First-principles data

Li3Rh2PaS6 (space group C2/m)
functional: r²SCAN
volume of the unit cell (Z = 2): 410.9 Å³
volume per atom: 17.12 Å³

trigonal NbWSe$_4$ (space group P$\bar{3}$m1, trigonal)
functional: PBE+D3(BJ)
volume of the unit cell: 245.9 Å³
number of atoms in the cell: 12

hexagonal MgNi$_2$Al (space group P6$_3$/mmc, hexagonal)
functional: GGA-PBEsol
volume of the unit cell (8 atoms): 109.4 Å³

rhombohedral GaCl$_3$ (gallium trichloride) (space group R$\bar{3}$c, rhombohedral)
functional: GGA-PBEsol
volume of the unit cell (hexagonal axes): 500.0 Å³
number of formula units Z: 6
volume per atom: 20.83 Å³

Nb3Mo (space group P4/mmm)
functional: GGA-PBEsol
volume of the unit cell: 67.32 Å³
number of formula units Z: 1
volume per atom: 16.83 Å³

cubic ScZr$_3$N (space group Pm$\bar{3}$m, cubic)
functional: SOGGA11
volume of the unit cell (5 atoms): 95.18 Å³
volume per atom: 19.04 Å³

CdHgSe2 (space group R3m)
functional: Stillinger-Weber (force field)
volume of the unit cell (hexagonal axes): 334.9 Å³
number of formula units Z: 3

VMo5 (space group Cmmm)
functional: r²SCAN
volume of the unit cell (Z = 2): 182.9 Å³
volume per atom: 15.24 Å³

monoclinic Pt$_{10}$NiPd (space group P2/m, monoclinic)
functional: r²SCAN
volume of the unit cell (12 atoms): 182.1 Å³

orthorhombic NiCu (space group Pnma, orthorhombic)
functional: r²SCAN
volume of the unit cell: 174.7 Å³
number of atoms in the cell: 16

tetragonal MgB$_2$SiN$_4$ (space group I$\bar{4}$2m, tetragonal)
functional: GGA-PBEsol
volume of the unit cell (Z = 2): 128.9 Å³

tetragonal PdPtGe (space group P4/nmm, tetragonal)
functional: GGA-PBEsol
volume of the unit cell (Z = 2): 93.44 Å³
volume per atom: 15.57 Å³

trigonal GeSe$_2$ (germanium diselenide) (space group P3$_1$21, trigonal)
functional: GGA-PBEsol
volume of the unit cell: 234.7 Å³
number of atoms in the cell: 9

Ti5MnFe4 (space group P4/mmm)
functional: r²SCAN
volume of the unit cell: 127.8 Å³
number of formula units Z: 1
volume per atom: 12.78 Å³

Ca4F7 (space group Immm)
functional: r²SCAN+rVV10
volume of the unit cell: 641.5 Å³
number of atoms in the cell: 44

orthorhombic RhOF (space group Pmmn, orthorhombic)
functional: r²SCAN+rVV10
volume of the unit cell: 68.22 Å³
number of atoms in the cell: 6